First-principles data

Task: estimate the DFT-PBEsol result for GeSb2SeTe3 [Imm2].
Answer: unit-cell volume 417.6 Å³ and number of atoms in the cell 14

Task: estimate the BLYP result for alpha-Sn [Fd-3m].
Answer: unit cell volume (8 atoms) 320.4 Å³ and volume per atom 40.05 Å³

Task: estimate the DFT-PBEsol result for the indium gallium phosphide In3GaP4 [P-43m].
Answer: cell volume V 191.8 Å³ and number of atoms in the cell 8

Q: What does DFT-PBE give for the magnesium ruthenium phosphide MgRuP2 [R3m]?
A: The unit cell volume (hexagonal axes) is 249.7 Å³ and the number of formula units Z is 3.

Task: estimate the N12 result for Sn3Ge3Si4 [R3m].
Answer: cell volume V (hexagonal axes, 30 atoms) 736.1 Å³

Task: estimate the HISS result for SrIrNi [Imma].
Answer: conventional cell volume (Z = 4) 212.2 Å³

Task: estimate the rev-vdW-DF2 result for Hg4SnPb3S4 [P3m1].
Answer: unit cell volume (12 atoms) 351.5 Å³

Task: estimate the DFT-r2SCAN result for the copper mercury aluminum sulfide CuHg2AlS4 [I-4].
Answer: volume of the conventional unit cell 348.3 Å³, number of atoms in the cell 16 and volume per atom 21.77 Å³

Q: What does DFT-HSE06 give for the niobium tungsten vanadium oxide Nb2WVO8 [Cmmm] (remark: not the ground state; doubtful)?
A: The unit cell volume is 269.4 Å³ and the number of formula units Z is 2.

Q: What does DFT-PBEsol give for the niobium molybdenum chromium nitride NbMoCr2N2 [P4mm]?
A: The cell volume (Z = 1) is 63.75 Å³.

Q: What does PET-OMAD-S (machine-learned potential) give for InAlAsSb [Pmc21]?
A: The conventional cell volume is 226.9 Å³ and the number of formula units Z is 2.

Task: estimate the SevenNet-0 (machine-learned potential) result for MoWCSi [P31m].
Answer: cell volume (12 atoms) 154.6 Å³ and volume per atom 12.88 Å³

Task: estimate the r²SCAN+rVV10 result for C4H16B10 [C2/c].
Answer: unit cell volume (120 atoms) 1006 Å³

Task: estimate the r²SCAN+U result for the potassium protactinium uranium oxide KPaUO6 [P4/nmm].
Answer: volume of the conventional unit cell (18 atoms) 307.8 Å³

Q: What does DFT-r2SCAN give for the lithium thallium fluoride Li3Tl2F7 [R3m]?
A: The unit cell volume (hexagonal axes, Z = 3) is 491.4 Å³ and the volume per atom is 13.65 Å³.

Q: What does DFT-r2SCAN give for Fe2Pd2Ni3Pt3 intermetallic [P1]?
A: The conventional cell volume is 133.7 Å³ and the number of atoms in the cell is 10.